First-principles data

Task: estimate the r2SCAN result for Ca2MgN6C6O6 (R-3).
Answer: unit-cell volume (hexagonal axes) 631.9 Å³, number of atoms in the cell 63 and volume per atom 10.03 Å³

Task: estimate the r2SCAN result for CoBa₂TeO₆ (I4/mmm).
Answer: unit-cell volume 270.2 Å³ and number of atoms in the cell 20

Task: estimate the MACE-MPA-0 (machine-learned potential) result for Ta₃HfC₂P₂ (P3m1).
Answer: unit-cell volume (8 atoms) 110.6 Å³ and volume per atom 13.82 Å³

Q: What does HSE06 give for GaInCu₂S₄ (I-42m)?
A: The unit-cell volume (16 atoms) is 322.7 Å³ and the volume per atom is 20.17 Å³.

Q: What does r2SCAN+rVV10 give for Al₄NiTi (F222)?
A: The unit-cell volume (Z = 4) is 353.0 Å³.

Q: What does PBEsol give for Pb2SnTiO6 (Imm2)?
A: The unit-cell volume is 260.8 Å³ and the number of formula units Z is 2.

Q: What does PET-OMat-S (machine-learned potential) give for Li2ScNbRh4 (R-3m)?
A: The unit-cell volume (hexagonal axes) is 352.5 Å³, the number of formula units Z is 3 and the volume per atom is 14.69 Å³.

Task: estimate the PET-MAD-S 1.6 (machine-learned potential) result for frohbergite (FeTe₂).
Answer: unit-cell volume (6 atoms) 127.1 Å³

Task: estimate the PBEsol result for MnPS₃ (C2/m).
Answer: unit-cell volume (Z = 4) 402.8 Å³ and volume per atom 20.14 Å³

Task: estimate the PBEsol result for Y₅GaN₆ (Amm2).
Answer: unit-cell volume (24 atoms) 381.2 Å³

Q: What does r2SCAN give for SnAgPdHf (F-43m)?
A: The unit-cell volume is 294.4 Å³, the number of formula units Z is 4 and the volume per atom is 18.40 Å³.

Task: estimate the PBE result for BiFe₅Na₂ (Cmcm).
Answer: unit-cell volume (32 atoms) 566.7 Å³ and volume per atom 17.71 Å³

Q: What does SevenNet-0 (machine-learned potential) give for Na₂RbCsH₄O₄ (Cm)?
A: The unit-cell volume is 426.4 Å³ and the number of atoms in the cell is 24.

Q: What does r2SCAN give for LaO₂H (P2₁/m)?
A: The unit-cell volume (Z = 2) is 107.6 Å³.

Task: estimate the PBE+D3(BJ) result for B₆N₅Sb (Amm2).
Answer: unit-cell volume (24 atoms) 249.9 Å³

Q: What does PET-OMAD-S+D3(BJ) (machine-learned potential) give for Cd₃Se₂Te (Cmc2₁)?
A: The unit-cell volume (24 atoms) is 696.8 Å³.